When Rb2HgSnSe4 in I-42m is calculated with r2SCAN, the total spin moment is 0.00 μB/formula unit.